HISS predicts that the (110) face of Mo3Cr4 intermetallic [I4/mmm] (t_film = 6.3 Å) has an E_vac − E_F of 4.7 eV.